{"compound": "triclinic ZnGa3ON3", "space_group": "P1", "system": "hole transport", "method": "r²SCAN + spin-orbit coupling", "Seebeck coefficient S at T = 300 K and doping concentration 1e+18 cm⁻³ [μV K⁻¹]": 609, "Seebeck coefficient S at T = 300 K and doping concentration 1e+19 cm⁻³ [μV K⁻¹]": 412, "Seebeck coefficient S at T = 300 K and doping concentration 1e+20 cm⁻³ [μV K⁻¹]": 227, "Seebeck coefficient S at T = 300 K and doping concentration 1e+21 cm⁻³ [μV K⁻¹]": 89}